First-principles data

Task: estimate the r²SCAN result for type-IV clathrate Si (P6/mmm) (at 600 K).
Answer: frequency below which heat is carried in 100 nm grains (50%) 102 cm-1 and frequency below which heat is carried in 100 nm grains (90%) 223 cm-1

Q: What does MACE-MPA-0 (machine-learned potential) give for tetragonal Mg2AgCa3 (P4/mmm)?
A: The bulk modulus is 26 GPa.